| Crystal | Symmetry | Theory | Result |
|---|---|---|---|
| BaO2 | Immm | vdW-DF3-opt1 | cell volume V 108.5 Å³; number of formula units Z 2 |
| SiS2 | P-3c1 | r2SCAN+D4 | unit cell volume (42 atoms) 802.2 Å³; volume per atom 19.10 Å³ |
| ScInO3 | R3c | MACE-MPA-0+D3(BJ) (machine-learned potential) | unit-cell volume (hexagonal axes, Z = 6) 371.8 Å³ |
| Ga4AlAs5 | I-4 | PET-OMat-S (machine-learned potential) | cell volume V 475.2 Å³; number of formula units Z 2; volume per atom 23.76 Å³ |
| C8H4Cr2Te8P2 | Cmce | rVV10 | volume of the unit cell (96 atoms) 2039 Å³; volume per atom 21.24 Å³ |
| PbSb | P4/mmm | r2SCAN+D3(BJ) | unit cell volume 61.36 Å³; number of atoms in the cell 2 |
| MoRe2B2 | P4/mbm | DFT (r2SCAN) | unit cell volume (Z = 2) 111.4 Å³ |
| ThMn4As4 | P2/m | DFT (r2SCAN) | volume of the unit cell 212.8 Å³; number of atoms in the cell 9 |
| wurtzite CdSe | P63mc | DFT-PBEsol | conventional cell volume 113.3 Å³; number of atoms in the cell 4 |
| Li2HfMoO6 | R3 | DFT-PBE | unit-cell volume (hexagonal axes, Z = 3) 326.6 Å³; volume per atom 10.89 Å³ |
| NiGeP3 | Cc | r2SCAN+rVV10 | cell volume (Z = 4) 316.9 Å³ |
| NaYS2 | R-3m | PET-OMAD-S (machine-learned potential) | unit-cell volume (hexagonal axes) 265.1 Å³; number of atoms in the cell 12; volume per atom 22.09 Å³ |